Simulation summary

B4Co4HfZr in P4/mmm, #123; r²SCAN; interband ε2 at 0.5 eV 20; interband ε2 at 0.75 eV 16; interband ε2 at 1 eV 17; interband ε2 at 1.25 eV 20; interband ε2 at 1.5 eV 20; interband ε2 at 2 eV 25
B2CS in I-42d, #122, substitutional F on the S site (F(S)), in the growth limit that most favours this defect; r²SCAN with HSE06 band edges; formation energy ΔEf with the Fermi level at the center of the bandgap 2.18 eV
N4NbTi3 in Pmmm, #47; GGA-PBEsol (remark: without LO-TO splitting); maximum zone-center phonon frequency (no LO-TO splitting) 607 cm⁻¹
BeO(10-10) (P6_3mc)/InAs(110) (F-43m) junction, coincidence cell 2; r²SCAN+rVV10; work of interfacial separation 0.685 J/m2; minimum distance across the interface d_min 2.32 angstrom; interface dipole potential -0.310 eV
stannite-type Cu2SiTe4Zn, Zn vacancy defect (Vac(Zn)), in the growth limit that most favours this defect; r²SCAN+rVV10 with HSE06 band edges (remark: further charges may be stable); formation energy at the VBM for charge state 0 1.10 eV; formation energy at the VBM for charge state -1 1.14 eV; formation energy at the VBM for charge state -2 1.29 eV
AgAl3As2S2 in P-4m2, #115; r²SCAN; net magnetic moment μ 0.0 μB/atom
C5H7Cl3O in P2_1/c, #14; r²SCAN+rVV10 shifted to the HSE06 gap; static index of refraction (electronic only) 1.64; ε_inf 2.70; refractive index at 589 nm 1.66; long-wavelength birefringence 0.026; birefringence at a wavelength of 589 nm 0.028; V-number 54
C24H20FeN10O2 in P-1; r²SCAN+rVV10; elastic stiffness constant C24 1.5 GPa; elastic stiffness constant C25 0.9 GPa; elastic stiffness constant C26 -11.5 GPa; elastic stiffness constant C34 13.0 GPa; elastic stiffness constant C35 -6.2 GPa; elastic stiffness constant C36 -11.9 GPa
Bi5Sb7 in Cm, #8; HSE; theoretical bandgap 0.0 eV
Co3Cr2Ir3 in Fmmm, #69, +0.75% [100] uniaxial strain; SOGGA (remark: doubtful); net magnetic moment μ 0.1 μB/atom
C6H6Cl2FeN2S2 in C2/c, #15; r²SCAN+rVV10; principal component of the electric field gradient at the sulfur site 15.1 ×10²¹ V/m²; EFG asymmetry (S) 0.29; modulus of the sulfur nuclear quadrupole coupling e²Qq/h 25.4 MHz; S NQR frequency ν_NQR (highest line) 12.9 MHz; principal component of the electric field gradient at the chlorine site -7.10 ×10²¹ V/m²; EFG asymmetry (Cl) 0.34
CoKO9P3 in P-6c2, #188; r²SCAN+U; mean Co spin magnetic moment including the spin polarization it induces 3 μB
Ba3PN in Pmc21; r²SCAN+rVV10; ratio of bulk to shear moduli (K/G) 2.77; longitudinal wave velocity 3.05 km s⁻¹; shear wave velocity 1.50 km s⁻¹; average sound velocity 1.69 km s⁻¹; θ_Debye 160 K; minimum lattice thermal conductivity 0.34 W m-1 K-1
Rh2NiGe in Fmmm; r²SCAN; interband ε2 at 0.5 eV 64; interband ε2 at 0.75 eV 50; interband ε2 at 1 eV 41; interband ε2 at 1.25 eV 37; interband ε2 at 1.5 eV 34; interband ε2 at 2 eV 29
Co4RhSc5 in P4/mmm, #123; r²SCAN; interband ε2 averaged over 800–2500 nm 33
ZrMnIr in Imma, (101) surface, ending in half a plane of Mn over Zr; r²SCAN; m_loc of the uppermost Mn sites 4.16 μB